Computed values

| Compound | Symmetry | Method | Remark | Formation energy E_f of the most favorable swap defect between two different elements [eV] |
|---|---|---|---|---|
| NiVTe₂ | Pmna, no. 53 | r²SCAN+rVV10 | another defect is cheaper | 1.47 |
| La₄AgTe₃ | P2/c, no. 13 | r²SCAN+rVV10 | - | 0.04 |